Simulation summary

r2SCAN predicts that the 121Sb Mössbauer spectrum of Ti5SbP2 in I4/mcm has a Sb isomer shift relative to InSb of 2.54 mm/s, a Sb quadrupole coupling constant of -3.08 mm/s, a principal EFG component Vzz at the Sb site of 7.02 ×10²¹ V/m² and a ηQ(Sb) of 0.00.
r2SCAN gives β-MoSi2 in P6222 a principal EFG component Vzz at the Mo site of -3.28 ×10²¹ V/m², a ηQ(Mo) of 0.17, a Mo quadrupolar coupling magnitude of 1.74 MHz, a highest pure quadrupole resonance frequency of molybdenum of 0.520 MHz, a principal EFG component Vzz at the Si site of -1.59 ×10²¹ V/m² and a ηQ(Si) of 0.83.
r2SCAN gives La2RuCu3Sn4 in P-4m2 an average volume per atom of 22 Å3/atom.
r²SCAN+rVV10 gives FrBrCl3 in P1 a heat of formation of -1.1 eV atom⁻¹.
PBEsol gives CsIrTe2 in R-3m (+0.75% uniaxial strain along [0001]) (remark: doubtful) an average electronic part of the relative permittivity of 13.38 and a long-wavelength refractive index n∞ averaged over polarisation directions of 3.657.
r²SCAN+D4 predicts that inverse perovskite La3InO (+0.75% uniaxial strain along [110]) has a density of electronic states g(E) within roughly 0.2 eV on either side of the Fermi level of 0.585 states/eV per atom, a strain energy of 0.465 meV per atom and a longitudinal stress in uniaxial tension (+) or compression (−) of 0.742 GPa.
r2SCAN predicts that the (10-12) surface of YZnSn in P63/mmc has a work function of 4.1 eV.
a dielectric-dependent hybrid + spin-orbit coupling predicts that CaHfO3/LaGaO3 on a (001) SrTiO3 substrate has a band offset VBM(CaHfO3) − VBM(LaGaO3) of -0.255 eV, a calculated band gap Eg of CaHfO3 of 6.712 eV and a calculated band gap Eg of LaGaO3 of 5.777 eV.
GAM predicts that CrB-type ScSi in Cmcm (-3% uniaxial strain along [010], other dimensions held) has a density of electronic states g(E) within roughly 0.2 eV on either side of the Fermi level of 0.470 states/eV per atom, an average Fermi velocity of 4.925 10⁵ m/s, a strain energy of 16.17 meV per atom and a longitudinal stress in uniaxial tension (+) or compression (−) of -10.21 GPa.
r2SCAN gives hexagonal perovskite Ba3ZnRu2O9 (at 300 K) a cubic anharmonicity of the forces at classical thermal amplitudes as a percentage of the harmonic term of 17, a percent 4-phonon contribution to τ⁻¹ of heat-carrying phonons of 9 and a wave-like tunneling share of κL in percent of 13.
PBEsol gives palladium substituting for nickel in ZrNi3S3 in R-3 (1 in 12) (remark: doubtful: the cells may be in different spin or electronic states, so their differences needn't come from the stated change) a substitutional energy of 0.5 eV.
PBEsol gives Cd2SeS in P3m1 (1 + 1 superlattice) a calculated VBM–CBM gap of 0.7 eV.